Simulation summary

* LiAuClI (Pmm2): PBE+D3(BJ) conventional cell volume 105.1 Å³, number of formula units Z 1, volume per atom 26.28 Å³
* CaBe8N6 (#82): DFT (r2SCAN) cell volume V 465.0 Å³, number of atoms in the cell 60
* Sn3GeSi8 (#8): DFT (PBEsol) unit cell volume (Z = 2) 562.4 Å³
* CuInSe2 (P3m1): DFT (r2SCAN) unit cell volume 98.48 Å³, number of atoms in the cell 4